Calculated properties

With r2SCAN, we obtain for rhombohedral V<sub>9</sub>W<sub>4</sub> (R-3m) a volume per atom of 14.1 Å3/atom.
With r2SCAN, we obtain for Cr (Im-3m) an absorptive part of the interband relative permittivity at 0.5 eV of 12, an absorptive part of the interband relative permittivity at 0.75 eV of 18, an absorptive part of the interband relative permittivity at 1 eV of 21, an absorptive part of the interband relative permittivity at 1.25 eV of 23, an absorptive part of the interband relative permittivity at 1.5 eV of 29 and an absorptive part of the interband relative permittivity at 2 eV of 24.
With LDA, we obtain for ScNiC2 (Amm2) (on the lattice of LaNiC2) a density of states within about 0.2 eV of the Fermi energy of 0.409 states/eV per atom and a mean Fermi speed of 3.074 10⁵ m/s.
With r2SCAN+rVV10 shifted to the HSE06 gap, we obtain for monoclinic Br<sub>4</sub>GaSc (C2/m) a theoretical absorption threshold measured from the band-gap energy of 0.89 eV, a threshold energy for direct absorption of 10 per micrometer of 3.09 eV, an optical absorption coefficient for vertical transitions at a wavelength of 589 nm of 0.016 per μm and an ideal PCE at 0.5 μm absorber thickness (direct transitions only) of 4.4 %.